DFT results

Task: estimate the r2SCAN with HSE06 band edges result for Zr on Sc's site in ScAl3N4 in Cm (remark: further charges may be stable).
Answer: ZPL position for hole capture by a center of charge 0 4.06 eV, lattice relaxation energy for hole capture by the 0 charge state 0.81 eV, mean energy of the phonons coupled to hole capture by a centre of charge 0 72 meV, Huang–Rhys factor (lower bound) for hole capture in the 0 charge state 11.2, crossing-point barrier for nonradiative multiphonon hole capture by the center in charge state 0 3.28 eV and PL peak position for radiative hole capture by the 0 charge state 3.25 eV

Task: estimate the r2SCAN with HSE06 band edges result for a substitutional Cr impurity at the Ga site in gallium tin oxide (Ga4SnO7) in #31 (site multiplicity 4, Wyckoff letter b, coordinates 0.24, 0.68, 0.02) (remark: further charges may be stable).
Answer: no-phonon line energy for electron trapping by the defect in charge state +1 2.34 eV, reorganization energy for electron capture by the q = +1 defect 1.44 eV, ⟨ħω⟩ (e⁻ capture, initial q = +1) 60 meV, classical electron capture barrier ΔEb (initial charge +1) 0.14 eV, emission peak energy for radiative electron capture in charge state +1 0.90 eV and luminescence band width at 300 K for capture of an electron by the defect with charge +1 0.76 eV

Q: What does r2SCAN with HSE06 band edges give for N on O's site in Ag2SO3 in P21/c (site 4e at 0.16 0.62 0.13)?
A: The no-phonon line energy for electron trapping by the defect in charge state 0 is 2.36 eV, the reorganization energy for electron capture by the q = 0 defect is 0.34 eV, the ⟨ħω⟩ (e⁻ capture, initial q = 0) is 61 meV, the lower-bound estimate of the Huang–Rhys parameter S for electron trapping in charge state 0 is 5.6, the classical electron capture barrier ΔEb (initial charge 0) is 3.04 eV and the emission peak energy for radiative electron capture in charge state 0 is 2.02 eV.

Q: What does r2SCAN with HSE06 band edges give for an As-on-Sc antisite in xenotime-type ScAsO4 (remark: further charges may be stable)?
A: The no-phonon line energy for electron trapping by the defect in charge state +1 is 4.50 eV, the reorganization energy for electron capture by the q = +1 defect is 0.77 eV, the ⟨ħω⟩ (e⁻ capture, initial q = +1) is 83 meV and the emission peak energy for radiative electron capture in charge state +1 is 3.72 eV.

Task: estimate the r2SCAN+rVV10 with HSE06 band edges result for a substitutional Ni impurity at the Cd site in cadmium selenide (CdSe) in #186 (2a position with (x, y, z) = (0, 0, 0)).
Answer: no-phonon line energy for electron trapping by the defect in charge state +1 1.37 eV, reorganization energy for electron capture by the q = +1 defect 0.24 eV, ⟨ħω⟩ (e⁻ capture, initial q = +1) 20 meV, lower-bound estimate of the Huang–Rhys parameter S for electron trapping in charge state +1 12.2, classical electron capture barrier ΔEb (initial charge +1) 1.33 eV and emission peak energy for radiative electron capture in charge state +1 1.13 eV

Q: What does r2SCAN with HSE06 band edges give for the P self-interstitial in KSi2P3 in #15?
A: The ZPL position for hole capture by a center of charge 0 is 1.48 eV and the lattice relaxation energy for hole capture by the 0 charge state is 1.08 eV.

Q: What does r2SCAN with HSE06 band edges give for the F self-interstitial in magnesium fluoride (MgF2) in #60?
A: The no-phonon line energy for electron trapping by the defect in charge state 0 is 6.53 eV, the reorganization energy for electron capture by the q = 0 defect is 2.73 eV, the ⟨ħω⟩ (e⁻ capture, initial q = 0) is 56 meV, the lower-bound estimate of the Huang–Rhys parameter S for electron trapping in charge state 0 is 48.9, the classical electron capture barrier ΔEb (initial charge 0) is 1.33 eV and the emission peak energy for radiative electron capture in charge state 0 is 3.80 eV.

Task: estimate the r2SCAN+rVV10 with HSE06 band edges result for a substitutional As impurity at the Se site in K2GeSe3 in #2 (Wyckoff 2i, at 0.28 0.96 0.47 in direct coordinates).
Answer: ZPL position for hole capture by a center of charge -1 1.37 eV, lattice relaxation energy for hole capture by the -1 charge state 0.43 eV, mean energy of the phonons coupled to hole capture by a centre of charge -1 22 meV, Huang–Rhys factor (lower bound) for hole capture in the -1 charge state 19.7, crossing-point barrier for nonradiative multiphonon hole capture by the center in charge state -1 0.51 eV and PL peak position for radiative hole capture by the -1 charge state 0.94 eV

Task: estimate the r2SCAN with HSE06 band edges result for Cl on O's site in Hf3TiO8 in I-42m (site 8i at 0.22 0.22 0.41) (remark: further charges may be stable).
Answer: ZPL position for hole capture by a center of charge 0 4.29 eV, lattice relaxation energy for hole capture by the 0 charge state 0.53 eV, mean energy of the phonons coupled to hole capture by a centre of charge 0 77 meV, Huang–Rhys factor (lower bound) for hole capture in the 0 charge state 6.8 and PL peak position for radiative hole capture by the 0 charge state 3.76 eV

Task: estimate the r2SCAN with HSE06 band edges result for a substitutional Sb impurity at the Sn site in yavapaiite-type BaSn(PO4)2.
Answer: ZPL position for hole capture by a center of charge -1 3.55 eV, lattice relaxation energy for hole capture by the -1 charge state 1.52 eV, mean energy of the phonons coupled to hole capture by a centre of charge -1 73 meV, Huang–Rhys factor (lower bound) for hole capture in the -1 charge state 20.7, crossing-point barrier for nonradiative multiphonon hole capture by the center in charge state -1 0.68 eV and PL peak position for radiative hole capture by the -1 charge state 2.03 eV

Task: estimate the r2SCAN+rVV10 with HSE06 band edges result for As on Se's site in Rb2Pd3Se4 in Fddd.
Answer: no-phonon line energy for electron trapping by the defect in charge state 0 0.84 eV, reorganization energy for electron capture by the q = 0 defect 0.21 eV, ⟨ħω⟩ (e⁻ capture, initial q = 0) 15 meV, lower-bound estimate of the Huang–Rhys parameter S for electron trapping in charge state 0 14.5, classical electron capture barrier ΔEb (initial charge 0) 0.46 eV and emission peak energy for radiative electron capture in charge state 0 0.63 eV

Task: estimate the r2SCAN+rVV10 with HSE06 band edges result for a substitutional Ca impurity at the Y site in yttrium magnesium aluminum selenide (YMgAlSe4) in #74 (remark: further charges may be stable).
Answer: no-phonon line energy for electron trapping by the defect in charge state 0 1.03 eV, reorganization energy for electron capture by the q = 0 defect 0.43 eV, ⟨ħω⟩ (e⁻ capture, initial q = 0) 28 meV, lower-bound estimate of the Huang–Rhys parameter S for electron trapping in charge state 0 15.5, classical electron capture barrier ΔEb (initial charge 0) 0.21 eV and emission peak energy for radiative electron capture in charge state 0 0.60 eV

Task: estimate the r2SCAN+rVV10 with HSE06 band edges result for a substitutional C impurity at the Sb site in Ba3Sr3Sb2N2 in #194 (2a position with (x, y, z) = (0, 0, 0)).
Answer: ZPL position for hole capture by a center of charge -1 0.84 eV, lattice relaxation energy for hole capture by the -1 charge state 0.31 eV, mean energy of the phonons coupled to hole capture by a centre of charge -1 27 meV, Huang–Rhys factor (lower bound) for hole capture in the -1 charge state 11.4, crossing-point barrier for nonradiative multiphonon hole capture by the center in charge state -1 0.23 eV and PL peak position for radiative hole capture by the -1 charge state 0.53 eV

Task: estimate the hybrid DFT (HSE06) result for a substitutional F impurity at the O site in zircon ScVO4 (remark: further charges may be stable).
Answer: ZPL position for hole capture by a center of charge 0 3.02 eV, lattice relaxation energy for hole capture by the 0 charge state 1.37 eV, mean energy of the phonons coupled to hole capture by a centre of charge 0 82 meV, Huang–Rhys factor (lower bound) for hole capture in the 0 charge state 16.8, crossing-point barrier for nonradiative multiphonon hole capture by the center in charge state 0 0.49 eV and PL peak position for radiative hole capture by the 0 charge state 1.65 eV

Task: estimate the DD-RSH-CAM result for the O vacancy in strontium aluminum oxide (Sr2Al6O11) in #58 (8h position, fractional coordinates 0.15, 0.95, 0.16) (remark: further charges may be stable).
Answer: ZPL position for hole capture by a center of charge +1 4.89 eV, lattice relaxation energy for hole capture by the +1 charge state 2.08 eV, mean energy of the phonons coupled to hole capture by a centre of charge +1 62 meV, crossing-point barrier for nonradiative multiphonon hole capture by the center in charge state +1 0.95 eV, PL peak position for radiative hole capture by the +1 charge state 2.81 eV and emission linewidth at 300 K for hole capture by the +1 charge state 0.92 eV

Task: estimate the r2SCAN with HSE06 band edges result for interstitial O in Ca2Zr3O8 in C2/m.
Answer: ZPL position for hole capture by a center of charge -1 2.82 eV, lattice relaxation energy for hole capture by the -1 charge state 2.13 eV, mean energy of the phonons coupled to hole capture by a centre of charge -1 31 meV, Huang–Rhys factor (lower bound) for hole capture in the -1 charge state 68.8 and crossing-point barrier for nonradiative multiphonon hole capture by the center in charge state -1 0.05 eV

Task: estimate the r2SCAN with HSE06 band edges result for the O vacancy in Ag2SeO3 in #14 (site multiplicity 4, Wyckoff letter e, coordinates 0.31 0.22 0.81) (remark: further charges may be stable; From another starting structure this defect rearranged the whole cell, so a lower form exists, its energies are upper limits, and its levels may be wrong).
Answer: no-phonon line energy for electron trapping by the defect in charge state +1 1.88 eV, reorganization energy for electron capture by the q = +1 defect 0.61 eV, ⟨ħω⟩ (e⁻ capture, initial q = +1) 52 meV, classical electron capture barrier ΔEb (initial charge +1) 0.66 eV, emission peak energy for radiative electron capture in charge state +1 1.27 eV and luminescence band width at 300 K for capture of an electron by the defect with charge +1 0.48 eV

Q: What does r2SCAN with HSE06 band edges give for Br on N's site in beta-Si3N4 in P63/m (site 2c at 1/3 2/3 0.25) (remark: further charges may be stable)?
A: The ZPL position for hole capture by a center of charge 0 is 3.15 eV, the lattice relaxation energy for hole capture by the 0 charge state is 1.07 eV, the mean energy of the phonons coupled to hole capture by a centre of charge 0 is 74 meV, the crossing-point barrier for nonradiative multiphonon hole capture by the center in charge state 0 is 1.01 eV, the PL peak position for radiative hole capture by the 0 charge state is 2.08 eV and the emission linewidth at 300 K for hole capture by the 0 charge state is 0.70 eV.

Task: estimate the r2SCAN with HSE06 band edges result for the Zn self-interstitial in calcium zinc arsenide (CaZn2As2) in #164 (remark: further charges may be stable).
Answer: no-phonon line energy for electron trapping by the defect in charge state +1 0.77 eV, reorganization energy for electron capture by the q = +1 defect 0.12 eV, emission peak energy for radiative electron capture in charge state +1 0.65 eV and luminescence band width at 300 K for capture of an electron by the defect with charge +1 0.18 eV

Task: estimate the r2SCAN+rVV10 with HSE06 band edges result for a substitutional Co impurity at the Au site in potassium gold antimonide (K3Au3Sb2) in #166.
Answer: no-phonon line energy for electron trapping by the defect in charge state +1 1.05 eV, reorganization energy for electron capture by the q = +1 defect 0.14 eV, emission peak energy for radiative electron capture in charge state +1 0.91 eV and luminescence band width at 300 K for capture of an electron by the defect with charge +1 0.20 eV

Task: estimate the r2SCAN with HSE06 band edges result for Se vacancy in Y2Hf2O5Se2 in I4/mmm (remark: further charges may be stable).
Answer: no-phonon line energy for electron trapping by the defect in charge state +2 1.62 eV, reorganization energy for electron capture by the q = +2 defect 0.60 eV, ⟨ħω⟩ (e⁻ capture, initial q = +2) 42 meV, lower-bound estimate of the Huang–Rhys parameter S for electron trapping in charge state +2 14.1, classical electron capture barrier ΔEb (initial charge +2) 0.44 eV and emission peak energy for radiative electron capture in charge state +2 1.03 eV

Task: estimate the r2SCAN with HSE06 band edges result for a substitutional Ba impurity at the K site in KTaP2O6(P2O7) in #19 (remark: further charges may be stable).
Answer: ZPL position for hole capture by a center of charge 0 4.09 eV, lattice relaxation energy for hole capture by the 0 charge state 0.99 eV, mean energy of the phonons coupled to hole capture by a centre of charge 0 110 meV, crossing-point barrier for nonradiative multiphonon hole capture by the center in charge state 0 2.41 eV, PL peak position for radiative hole capture by the 0 charge state 3.09 eV and emission linewidth at 300 K for hole capture by the 0 charge state 0.79 eV

Task: estimate the r2SCAN with HSE06 band edges result for a substitutional K impurity at the Ba site in Ba2SrTeO6 in #148.
Answer: no-phonon line energy for electron trapping by the defect in charge state 0 4.25 eV, reorganization energy for electron capture by the q = 0 defect 1.38 eV, ⟨ħω⟩ (e⁻ capture, initial q = 0) 51 meV, lower-bound estimate of the Huang–Rhys parameter S for electron trapping in charge state 0 26.8, classical electron capture barrier ΔEb (initial charge 0) 1.50 eV and emission peak energy for radiative electron capture in charge state 0 2.88 eV

Task: estimate the r2SCAN with HSE06 band edges result for an Y-on-Ta antisite in yttrium tantalum oxide (Y3TaO7) in #20.
Answer: no-phonon line energy for electron trapping by the defect in charge state -1 3.85 eV, reorganization energy for electron capture by the q = -1 defect 1.37 eV, ⟨ħω⟩ (e⁻ capture, initial q = -1) 54 meV, lower-bound estimate of the Huang–Rhys parameter S for electron trapping in charge state -1 25.6, classical electron capture barrier ΔEb (initial charge -1) 1.12 eV and emission peak energy for radiative electron capture in charge state -1 2.48 eV

Task: estimate the r2SCAN+rVV10 with HSE06 band edges result for a substitutional C impurity at the O site in Ta6O13(TeO3)2 in #176 (Wyckoff 12i, at 0.06 0.63 0.56 in direct coordinates) (remark: further charges may be stable).
Answer: ZPL position for hole capture by a center of charge -2 2.29 eV, lattice relaxation energy for hole capture by the -2 charge state 0.79 eV, mean energy of the phonons coupled to hole capture by a centre of charge -2 63 meV, Huang–Rhys factor (lower bound) for hole capture in the -2 charge state 12.5 and PL peak position for radiative hole capture by the -2 charge state 1.50 eV

Task: estimate the r2SCAN+rVV10 with HSE06 band edges result for O on F's site in C15H13F in Cc (remark: further charges may be stable).
Answer: ZPL position for hole capture by a center of charge -1 2.50 eV, lattice relaxation energy for hole capture by the -1 charge state 0.20 eV, mean energy of the phonons coupled to hole capture by a centre of charge -1 122 meV, PL peak position for radiative hole capture by the -1 charge state 2.31 eV and emission linewidth at 300 K for hole capture by the -1 charge state 0.37 eV

Q: What does r2SCAN with HSE06 band edges give for a substitutional Tl impurity at the Pb site in NaPbB5O9 in #14?
A: The no-phonon line energy for electron trapping by the defect in charge state 0 is 4.00 eV, the reorganization energy for electron capture by the q = 0 defect is 1.22 eV, the ⟨ħω⟩ (e⁻ capture, initial q = 0) is 81 meV, the emission peak energy for radiative electron capture in charge state 0 is 2.78 eV and the luminescence band width at 300 K for capture of an electron by the defect with charge 0 is 0.77 eV.

Task: estimate the r2SCAN with HSE06 band edges result for the Mg vacancy in magnesium aluminum titanium oxide (MgAl2TiO6) in #146.
Answer: no-phonon line energy for electron trapping by the defect in charge state -1 3.30 eV, reorganization energy for electron capture by the q = -1 defect 1.32 eV, ⟨ħω⟩ (e⁻ capture, initial q = -1) 73 meV, lower-bound estimate of the Huang–Rhys parameter S for electron trapping in charge state -1 17.9, classical electron capture barrier ΔEb (initial charge -1) 0.75 eV and emission peak energy for radiative electron capture in charge state -1 1.99 eV

Task: estimate the hybrid DFT (HSE06) result for a substitutional N impurity at the Se site in orthorhombic SiSe2 (remark: further charges may be stable).
Answer: no-phonon line energy for electron trapping by the defect in charge state 0 1.99 eV, reorganization energy for electron capture by the q = 0 defect 0.88 eV, ⟨ħω⟩ (e⁻ capture, initial q = 0) 50 meV, classical electron capture barrier ΔEb (initial charge 0) 0.35 eV, emission peak energy for radiative electron capture in charge state 0 1.11 eV and luminescence band width at 300 K for capture of an electron by the defect with charge 0 0.57 eV

Task: estimate the DD-RSH-CAM result for a substitutional C impurity at the Zr site in monoclinic ZrO2.
Answer: no-phonon line energy for electron trapping by the defect in charge state +1 4.64 eV, reorganization energy for electron capture by the q = +1 defect 1.48 eV, ⟨ħω⟩ (e⁻ capture, initial q = +1) 62 meV, lower-bound estimate of the Huang–Rhys parameter S for electron trapping in charge state +1 24.0, classical electron capture barrier ΔEb (initial charge +1) 1.69 eV and emission peak energy for radiative electron capture in charge state +1 3.16 eV

Task: estimate the r2SCAN with HSE06 band edges result for a substitutional F impurity at the S site in strontium scandium gallium sulfide (Sr2ScGaS5) in #36 (4a position with (x, y, z) = (0, 0.35, 0.68)) (remark: further charges may be stable).
Answer: ZPL position for hole capture by a center of charge 0 2.64 eV

Q: What does r2SCAN+rVV10 with HSE06 band edges give for a substitutional C impurity at the As site in Sr4As2O in #139?
A: The ZPL position for hole capture by a center of charge -1 is 1.11 eV, the lattice relaxation energy for hole capture by the -1 charge state is 0.43 eV, the mean energy of the phonons coupled to hole capture by a centre of charge -1 is 22 meV, the crossing-point barrier for nonradiative multiphonon hole capture by the center in charge state -1 is 0.27 eV, the PL peak position for radiative hole capture by the -1 charge state is 0.68 eV and the emission linewidth at 300 K for hole capture by the -1 charge state is 0.36 eV.